Formula; Method; Remark; Result
double-layer TaTe₄Br; r2SCAN+rVV10; this method failed a lab check: work of separation; reversible work of separation per unit interface area 0.308 J m-2
Ni₂Si(101) [Pnma]/Zr(0001) [P6₃/mmc] stack; r2SCAN+rVV10; -; "work of separation (WoS) 4.41 J m-2; minimum atom–atom distance between film and substrate 2.43 Å; work function of Ni₂Si minus that of Zr 0.578 eV"
In(110) [I4/mmm]/ZrB₂(101̄1) [P6/mmm] stack; r2SCAN+rVV10; -; "work of separation (WoS) 1.85 J m-2; minimum atom–atom distance between film and substrate 2.31 Å; work function of In minus that of ZrB₂ -0.0973 eV"
Ir(001)–MgO(001) interface; r2SCAN+rVV10; this method failed a lab check: a work of adhesion's change between two substrates; "interfacial cleavage energy 1.16 J m-2; Wad (capped at 2γ_metal) 1.16 J m-2; Young–Dupré contact angle 132 deg"
Cu₃Ge(100) [Pmmn]/MgB₂(0001) [P6/mmm] stack; r2SCAN+rVV10; -; "work of separation (WoS) 3.30 J m-2; minimum atom–atom distance between film and substrate 2.06 Å; work function of Cu₃Ge minus that of MgB₂ -1.08 eV"
LaSb(100) [Fm3̄m]/W(100) [Im3̄m] stack, coincidence cell 2; r2SCAN+rVV10; -; "work of separation (WoS) 3.49 J m-2; minimum atom–atom distance between film and substrate 2.87 Å; work function of LaSb minus that of W -0.609 eV"
CoAl(110)–HfSi(210) interface; r2SCAN+rVV10; -; "interfacial cleavage energy 3.22 J m-2; Wad (capped at 2γ_metal) 3.22 J m-2; Young–Dupré contact angle 78 deg; vertical distance across the interface 1.82 Å"
R-3m KLuS2(10-14) on P63/mmc MoTe2(0001); r2SCAN+rVV10; -; "work of separation (WoS) 0.309 J m-2; minimum atom–atom distance between film and substrate 3.53 Å; interface dipole -0.197 eV"
BaSb₂O₆(101̄2) [P3̄1m]/KF(100) [Fm3̄m] stack; r2SCAN+rVV10; -; "work of separation (WoS) 0.509 J m-2; minimum atom–atom distance between film and substrate 2.17 Å; interface dipole 2.50 eV"
Y₂Ti₂O₇(110) [Fd3̄m]/CdS(110) [F4̄3m] stack; r2SCAN+rVV10; -; "work of separation (WoS) 0.497 J m-2; minimum atom–atom distance between film and substrate 2.19 Å; interface dipole -0.793 eV"
Be(0001) [P6₃/mmc]/IrF₃(0001) [R3̄c] stack; r2SCAN+rVV10; this method failed a lab check: work of separation; work of separation (WoS) 5.06 J m-2
MgMoN₂(101̄0) [P6₃/mmc]/InGaN₂(100) [Pmc2₁] [wurtzite (11-20)] stack; r2SCAN+rVV10; -; "work of separation (WoS) 1.56 J m-2; minimum atom–atom distance between film and substrate 1.88 Å; interface dipole -0.58 eV"
Fm-3m PbSe(110) on Fddd Ag2SeO4(011); r2SCAN+rVV10; -; "work of separation (WoS) 1.05 J m-2; minimum atom–atom distance between film and substrate 2.62 Å; interface dipole -0.799 eV"
Nb₃Pt(110) [Pm3̄n]/Mg₃Nb₆O₁₁(112̄0) [P3̄m1] stack; r2SCAN+rVV10; this method failed a lab check: work of separation; work of separation (WoS) 3.22 J m-2
CaAg(010) [Cmcm]/Li₂ZrF₆(101̄0) [P3̄1m] stack; r2SCAN+rVV10; this method failed a lab check: work of separation; work of separation (WoS) 0.53 J m-2
ScVO₄(100) [I4₁/amd]/SnO₂(110) [P4₂/mnm] stack; r2SCAN+rVV10; -; "work of separation (WoS) 1.60 J m-2; minimum atom–atom distance between film and substrate 2.00 Å; interface dipole -0.412 eV"
PtSn(101̄0) [P6₃/mmc]/Ta₂N(101̄0) [P3̄1m] stack; r2SCAN+rVV10; -; "work of separation (WoS) 2.71 J m-2; minimum atom–atom distance between film and substrate 2.49 Å; work function of PtSn minus that of Ta₂N 0.303 eV"
PtO₂(110) [Pnnm]/Ag₂SiS₃(001) [P2₁/c] stack; r2SCAN+rVV10; -; "work of separation (WoS) 0.94 J m-2; minimum atom–atom distance between film and substrate 2.21 Å; interface dipole 1.39 eV"
Os(101̄0) [P6₃/mmc]/W(110) [Im3̄m] stack, coincidence cell 2; r2SCAN+rVV10; -; "work of separation (WoS) 6.48 J m-2; minimum atom–atom distance between film and substrate 2.51 Å; work function of Os minus that of W 0.156 eV"
ZrO₂(111) [Fm3̄m]/InSb(111)A [F4̄3m] stack; r2SCAN+rVV10; -; "work of separation (WoS) 0.359 J m-2; minimum atom–atom distance between film and substrate 2.69 Å"
Im-3m Li(110) on Pnma PdGe(011), fit 3; r2SCAN+rVV10; -; "work of separation (WoS) 2.09 J m-2; minimum atom–atom distance between film and substrate 2.49 Å; work function of Li minus that of PdGe -1.54 eV"
P42/mnm GeO2(100) on P-4m2 HgCdTe2(100) [zincblende (110)]; r2SCAN+rVV10; -; "work of separation (WoS) 0.329 J m-2; minimum atom–atom distance between film and substrate 2.50 Å; interface dipole 0.685 eV"
Au(110) [Fm3̄m]/MgAl₂O₄(110) [Fd3̄m] stack; r2SCAN+rVV10; this method failed a lab check: work of separation; work of separation (WoS) 0.813 J m-2
TaN(100) [Fm3̄m]/FeAl₆(111) [Cmcm] stack; r2SCAN+rVV10; -; "work of separation (WoS) 2.17 J m-2; minimum atom–atom distance between film and substrate 2.15 Å; work function of TaN minus that of FeAl₆ -1.33 eV"
Cmc21 Si2N2O(110) on F-43m SiC(110); r2SCAN+rVV10; -; "work of separation (WoS) 2.14 J m-2; minimum atom–atom distance between film and substrate 1.50 Å; interface dipole 0.00445 eV"
GeSb₂Te₄(0001) [R3̄m]/PbS(111) [Fm3̄m] stack; r2SCAN+rVV10; -; "work of separation (WoS) 0.32 J m-2; minimum atom–atom distance between film and substrate 3.50 Å"
TaO₂(100) [P4₂/mnm]/PbS(100) [Fm3̄m] stack; r2SCAN+rVV10; this method failed a lab check: work of separation; work of separation (WoS) 0.51 J m-2
P42/mnm SnO2(100) on P-3m1 BaMg2Bi2(10-11); r2SCAN+rVV10; -; "work of separation (WoS) 1.05 J m-2; minimum atom–atom distance between film and substrate 1.96 Å; interface dipole 2.00 eV"
SrS(100) [Fm3̄m]/SrSe(100) [Fm3̄m] stack; r2SCAN+rVV10; -; "work of separation (WoS) 1.10 J m-2; minimum atom–atom distance between film and substrate 3.01 Å; interface dipole -0.371 eV"
In(001) [I4/mmm]/Ba₃TiS₅(001) [I4/mcm] stack; r2SCAN+rVV10; this method failed a lab check: work of separation; work of separation (WoS) 0.647 J m-2
Ir(100) [Fm3̄m]/Mo₂B(001) [I4/mcm] stack; r2SCAN+rVV10; -; "work of separation (WoS) 7.05 J m-2; minimum atom–atom distance between film and substrate 2.60 Å; work function of Ir minus that of Mo₂B 0.760 eV"
R-3m NaInS2(10-14) on P-4m2 HgCdTe2(100) [zincblende (110)]; r2SCAN+rVV10; -; "work of separation (WoS) 0.248 J m-2; minimum atom–atom distance between film and substrate 2.74 Å; interface dipole -0.231 eV"